DFT results

HSE06 with spin-orbit coupling where it matters, averaged at 300 K, over all directions predicts that CdIn2GeN4 (space group I-42m) has a direction-averaged hole mass from HSE06 of 0.88 m₀.